First-principles data

monoclinic Bi4Se7S (space group Cm) by PET-OMAD-S+D3(BJ) (machine-learned potential) => unit cell volume 589.2 Å³, number of formula units Z 2, volume per atom 24.55 Å³
ZnTa2O6 (space group P42/mnm) by r2SCAN meta-GGA => unit cell volume 206.5 Å³, number of atoms in the cell 18
triclinic IrOsSb4C6O6F26 (space group P1) by r²SCAN+rVV10 => unit cell volume (44 atoms) 660.4 Å³
L12 ZrIr3 (space group Pm-3m) by DFT (PBE) => unit cell volume 62.88 Å³, number of atoms in the cell 4, volume per atom 15.72 Å³